DFT results

According to HSE06, a vacant Sr site in Bi2O2Se3Sr2 (space group C2/m) (remark: further charges may be stable) has a transition level above valence band (+2/0) of 0.06 eV, a transition level below conduction band (+2/0) of 1.63 eV, a transition level above valence band (0/-2) of 0.22 eV and a transition level below conduction band (0/-2) of 1.47 eV.
At the HSE06 level, F on the Se site in Li2Se3Sn (space group Cc) (Wyck. 4a, frac. coords. 0.29 0.42 0.9) shows a transition level above valence band (+1/0) of 1.09 eV, a transition level below conduction band (+1/0) of 1.12 eV, a transition level above valence band (0/-1) of 1.17 eV and a transition level below conduction band (0/-1) of 1.04 eV.
At the HSE06 level, a native O interstitial in IGZO (space group R3m) shows a transition level above valence band (+1/0) of 1.10 eV, a transition level below conduction band (+1/0) of 1.93 eV, a transition level above valence band (0/-2) of 2.69 eV and a transition level below conduction band (0/-2) of 0.33 eV.
According to r2SCAN+rVV10 with HSE06 band edges, Sb on the Sn site in S4SnSr2 (space group Ama2) (remark: further charges may be stable) has a transition level above valence band (+1/-1) of 2.15 eV and a transition level below conduction band (+1/-1) of 1.45 eV.